formula, symmetry, functional, remark, magnetic moment per atom [μ_B/atom]
NaScO2, "C2/c, No. 15", r2SCAN+rVV10, -, 0.00
Ca2Ir9B6, "P6/mmm, No. 191", r2SCAN meta-GGA, -, 0.00
EuAg2SnSe4, "I222, No. 23", r2SCAN+rVV10, the magnetic order is undecided, 0.00
LiCaCo(OH)6, "P1, No. 1", r2SCAN+rVV10, -, 0.00
antiperovskite Ca3BiN, Pm-3m, r2SCAN meta-GGA, -, 0.00
GdPt6Pb, Fm-3m, r2SCAN meta-GGA, -, 0.89
Y4GaSb, "I4mm, No. 107", r2SCAN meta-GGA, -, 0.22
BaAg2PbS3, "R3m, No. 160", HSE06 hybrid DFT, -, 0.00